MgMnIn2Br6 (P-1) was studied in r²SCAN+U+rVV10, where its mean Bader effective charge Q$_{B}$ of Mg equals 1.72 e, its mean Bader effective charge Q$_{B}$ of Mn equals 1.38 e, its mean Bader effective charge Q$_{B}$ of In equals 0.77 e and its mean Bader effective charge Q$_{B}$ of Br equals -0.77 e.